compound; space group; system; method; remark; result
Tl2CuPdF6; No. 139; -; r2SCAN meta-GGA; -; "convex hull distance ΔE_hull 6 meV per atom; cohesive energy per atom 3.53 eV/atom; mass density 7.71 g/cc; formation energy per atom including spin-orbit coupling -1.748 eV/atom"
Cu2Cd0.5Mn0.5SiS4; Pmn21; random alloy; r2SCAN meta-GGA; -; average magnitude of the local Mn spin moment (atomic spheres) 4.19 Bohr magnetons
Cr7Ge; Pm-3; -; HSE06 hybrid DFT; -; lowest zone-center optical phonon frequency (negative if imaginary) 149.0 1/cm
CuGa3As2Te2; No. 115; biaxially strained by +0.5% in the (110) plane; r2SCAN meta-GGA; -; "lattice constant a 4.120 angstrom; unit-cell edge length c 11.82 angstrom; mass density 5.608 g/cc; average nearest-neighbor distance 2.505 angstrom; minimum distance from Cu to its nearest neighbors 2.544 angstrom; first-shell Cu bond distance (max.) 2.544 angstrom"
HgCrIO6; No. 149; -; r2SCAN meta-GGA; -; "convex hull distance ΔE_hull 46 meV per atom; cohesive energy per atom 3.40 eV/atom; mass density 6.99 g/cc; formation energy per atom including spin-orbit coupling -0.914 eV/atom"
RbLiAl2Cl8; No. 148; -; r2SCAN+rVV10; -; "convex hull distance ΔE_hull 0.0 meV per atom; cohesive energy per atom 3.74 eV/atom; mass density 2.39 g/cc"
TiN(001)/In0.5Ga0.5As(001) interface with interstitial H; -; 1.44×10¹⁴ cm⁻²; r2SCAN meta-GGA; "the contact is strongly strained; an idealized interface; this method failed its lab check on Si and Ge"; "energy of an interstitial in bulk In0.5Ga0.5As relative to the main interface site 1.65 eV; energy of the interstitial configuration at the interface, measured from the primary interface site 0.00 eV; energy of an interstitial in bulk TiN relative to the main interface site 2.51 eV"
Co2Pd5Pt4; No. 10; -; r2SCAN meta-GGA; -; "net magnetization 0.55 T; degree of spin polarisation at the Fermi energy -51 %"